Calculated properties

crystal	symmetry	case	functional	remark	formation energy with the Fermi level at midgap [eV]
Ba2SrAs4	Fdd2	Sn on As's site, site 16b at 0.08 0 0.01, in the growth that favours it most	r2SCAN+rVV10 with HSE06 band edges	-	1.31
MgZnSe2	Cm	Li on Zn's site, site 2a at 0.75 0 0.25, in the growth that favours it most	r2SCAN+rVV10 with HSE06 band edges	further charges may be stable	0.15
MgSeO3	Pnma	Li on Mg's site, in the growth that favours it most	r2SCAN with HSE06 band edges	further charges may be stable	-0.21
half-Heusler CoSbTi	-	selenium-for-antimony substitution (Se_Sb), in the growth environment that most promotes this defect	r2SCAN with HSE06 band edges	further charges may be stable	0.58
2H-Se2W	P63/mmc	arsenic at an interstitial site (As_i), in the growth environment that most promotes this defect	r2SCAN+rVV10 with HSE06 band edges	further charges may be stable	3.93
triclinic AlO4V	P-1	silicon-for-aluminum substitution (Si_Al), 2i site, fractional coordinates 0.46, 0.38, 0.71, growth regime where this defect forms most readily	r2SCAN with HSE06 band edges	further charges may be stable	0.44
orthorhombic Mg2O4Si	Cmc21	oxygen interstitial (O_i), in the growth environment that most promotes this defect	r2SCAN with HSE06 band edges	-	3.48